{"formula": "triclinic Na2Nb4O11", "sg": "#1", "xc": "r2SCAN", "unit-cell volume (17 atoms) [Å³]": 207.4}
{"formula": "monoclinic BiFe2SbO6", "sg": "#8", "xc": "r2SCAN+U", "volume of the conventional unit cell (Z = 2) [Å³]": 269.6, "volume per atom [Å³]": 13.48}
{"formula": "tetragonal Ba2NiH4", "sg": "#139", "xc": "PET-OMat-S (machine-learned potential)", "unit-cell volume (Z = 2) [Å³]": 246.5, "volume per atom [Å³]": 17.61}
{"formula": "cubic MgZrFe4", "sg": "#216", "xc": "MACE-MPA-0 (machine-learned potential)", "volume of the unit cell [Å³]": 339.3, "number of formula units Z": 4}
{"formula": "trigonal CoTaTe2", "sg": "#156", "xc": "r2SCAN", "unit cell volume [Å³]": 98.60, "number of atoms in the cell": 4}
{"formula": "orthorhombic HfTi3N2", "sg": "#74", "xc": "vdW-DF3-opt2", "unit cell volume [Å³]": 311.7, "number of formula units Z": 4}
{"formula": "orthorhombic CsKMg2SbAs", "sg": "#44", "xc": "AM05", "unit cell volume [Å³]": 779.6, "number of atoms in the cell": 24}
{"formula": "orthorhombic Li2Ag2SiTe4", "sg": "#68", "xc": "r2SCAN", "unit cell volume (Z = 4) [Å³]": 1061}
{"formula": "monoclinic PB3O6", "sg": "#5", "xc": "r2SCAN", "unit cell volume (Z = 2) [Å³]": 205.3}
{"formula": "orthorhombic Fe2CoPt3Ni2", "sg": "#42", "xc": "PET-OMat-S (machine-learned potential)", "unit cell volume [Å³]": 420.8, "number of formula units Z": 4, "volume per atom [Å³]": 13.15}
{"formula": "Fe2Pd7", "sg": "Fmmm", "xc": "r2SCAN+rVV10", "cell volume (Z = 4) [Å³]": 514.6}
{"formula": "SrMn4(PO4)6", "sg": "R-3", "xc": "r2SCAN+U", "cell volume (hexagonal axes) [Å³]": 1235, "number of atoms in the cell": 105}
{"formula": "tetragonal CuIn2AsS2", "sg": "#119", "xc": "r2SCAN", "cell volume V [Å³]": 282.5, "number of atoms in the cell": 12}
{"formula": "hexagonal Y2Pt7Al12", "sg": "#174", "xc": "r2SCAN", "cell volume (21 atoms) [Å³]": 350.7}
{"formula": "NaCl-type potassium iodide", "xc": "BLYP", "cell volume V [Å³]": 394.1, "number of atoms in the cell": 8}
{"formula": "Tl3In2I5", "sg": "C2/m", "xc": "r2SCAN", "cell volume (20 atoms) [Å³]": 865.8}
{"formula": "orthorhombic La2TaN3O", "sg": "#71", "xc": "MACE-MPA-0 (machine-learned potential)", "volume of the conventional unit cell [Å³]": 209.4, "number of atoms in the cell": 14}
{"formula": "SrLa2TaO6", "sg": "R-3", "xc": "SevenNet-l3i5 (machine-learned potential)", "volume of the conventional unit cell (hexagonal axes, 30 atoms) [Å³]": 481.0}
{"formula": "rhombohedral CsLi2Sb", "sg": "#166", "xc": "HSE12", "cell volume (hexagonal axes, Z = 3) [Å³]": 384.7}
{"formula": "Ag2RuBr6", "sg": "R-3", "xc": "r2SCAN+rVV10", "volume of the conventional unit cell (hexagonal axes, 27 atoms) [Å³]": 701.2, "volume per atom [Å³]": 25.97}
{"formula": "tetragonal Cs2N3Cl", "sg": "#127", "xc": "r2SCAN", "unit cell volume [Å³]": 314.8, "number of formula units Z": 2, "volume per atom [Å³]": 26.23}
{"formula": "hexagonal Mg2AuAgZn2", "sg": "#187", "xc": "SevenNet-l3i5 (machine-learned potential)", "conventional cell volume [Å³]": 107.6, "number of formula units Z": 1, "volume per atom [Å³]": 17.93}
{"formula": "hexagonal Co4Cu3Ag", "sg": "#187", "xc": "LDA", "unit cell volume (Z = 1) [Å³]": 89.71}
{"formula": "Co2RuAl3", "sg": "P-3m1", "xc": "PBEsol", "cell volume V (6 atoms) [Å³]": 71.66}
{"formula": "tetragonal HoSb2O4Cl", "sg": "#123", "xc": "PBEsol", "volume of the unit cell [Å³]": 121.3, "number of formula units Z": 1}
{"formula": "cubic Rb3AlH6", "sg": "#225", "xc": "PBEsol", "unit-cell volume (Z = 4) [Å³]": 666.4, "volume per atom [Å³]": 16.66}
{"formula": "La6In2N", "sg": "Fm-3m", "xc": "PBEsol", "conventional cell volume [Å³]": 1028, "number of formula units Z": 4, "volume per atom [Å³]": 28.56}
{"formula": "orthorhombic TbCuC2", "sg": "#38", "xc": "SevenNet-0 (machine-learned potential)", "unit-cell volume [Å³]": 102.5, "number of formula units Z": 2}
{"formula": "orthorhombic IrBeB3", "sg": "#31", "xc": "r2SCAN", "unit cell volume [Å³]": 82.80, "number of formula units Z": 2, "volume per atom [Å³]": 8.280}
{"formula": "tetragonal BaAuIn3", "sg": "#107", "xc": "HISS", "cell volume (Z = 2) [Å³]": 276.5}
{"formula": "tetragonal CsCuF3", "sg": "#127", "xc": "r2SCAN", "cell volume V [Å³]": 162.6, "number of formula units Z": 2}
{"formula": "trigonal Ni4AlPSe4", "sg": "#164", "xc": "r2SCAN+rVV10", "conventional cell volume (40 atoms) [Å³]": 687.2}